Simulation summary

With PBEsol+U, on the structure from r²SCAN+U, we obtain for VSb2O5 (Pnma, orthorhombic) a clamped-ion dielectric permittivity ε(∞) of 4.95.
With GGA-PBEsol, we obtain for SnZn3Cu12 (P4/mmm, tetragonal) a V/N of 12.3 Å³ per atom.
Calculations on p-type transport in TiAg2BaF8 (P2/m, monoclinic) with r²SCAN + SOC (remark: The holes are so heavy that they may hop rather than move in bands, which the calculation assumes) yield a maximum PF/τ at room temperature of 7.8 ×10¹⁰ W/(m K² s), a maximum PF/τ at 600 K of 5.4 ×10¹⁰ W/(m K² s) and a maximum PF/τ at 900 K of 4.0 ×10¹⁰ W/(m K² s).
With HSE, we obtain for Ga5P3Se3 (Pmm2, orthorhombic) a calculated smallest valence-to-conduction band separation at the same k-point of 1.74 eV.
Calculations on AuHgAg2F8 (P-1, triclinic) with r²SCAN yield a V/N of 14.7 Å³ per atom.
Calculations on Y8Sb4AsSe3 (R-3m, rhombohedral) with r²SCAN+rVV10 yield an ε″ (interband, 3 eV) of 9.5 and an ε″ (interband, 5 eV) of 8.5.
Calculations on C3H3LiMnO6 (P213, cubic) with r²SCAN+U+rVV10 yield a bulk elastic modulus of 18 GPa.
With r²SCAN shifted to the HSE06 gap, we obtain for PbSe2O5 (lead diselenite) (P21/c, monoclinic) a threshold energy for direct absorption of 1 per micrometer of 4.59 eV, a calculated blueshift of the absorption onset from the bandgap of 0.05 eV, a threshold energy for direct absorption of 10 per micrometer of 4.72 eV, a direct-transition absorption coefficient α(589 nm) of 0.00 per μm and an ideal solar conversion efficiency of a 0.5 micron thick PV cell without phonon-assisted absorption of 0.0 %.
With rev-vdW-DF2, we obtain for rock-salt KCl (Fm-3m) a calculated E_gap of 5.05 eV. In the lab, it shows a band gap of 8.5 eV (NaCl type).
With r²SCAN+rVV10, we obtain for C12H10Br2CdN4S4 (P21212) a first-neighbor distance r(N–H) of 1.03 Å, a first-neighbor distance r(C–H) of 1.08 Å, a first-neighbor distance r(C–N) of 1.17 Å, a distance between nearest carbon atoms of 1.37 Å, a first-neighbor distance r(C–S) of 1.65 Å and a first-neighbor distance r(Cd–S) of 2.56 Å.
Calculations on Ho3CeRb3Se8 (R-3m, rhombohedral) with r²SCAN+rVV10 shifted to the HSE06 gap yield a refractive index for 589 nm light polarised normal to the c axis of 2.64 and a refractive index along the c axis at 589 nm of 2.26.
With r²SCAN + SOC, we obtain for electrons in CaYCuTe3 (P21/m) (remark: The undoped crystal's own electrons and holes change the coefficient by 10 μV/K or more up to 10¹⁸ per cm³ at 600 K and up to 10¹⁹ at 900 K, and the second set's often at heavier doping and lower temperature too. Those values hang on the gap, and on giving electrons and holes the same relaxation time. r2SCAN usually makes a gap too narrow. HSE06 gives these bands a gap of 0.92 eV) a S at carrier concentration 1e+18 cm⁻³ and T = 300 K of -454 uV/K, a S at carrier concentration 1e+19 cm⁻³ and T = 300 K of -258 uV/K and a S at carrier concentration 1e+20 cm⁻³ and T = 300 K of -78 uV/K.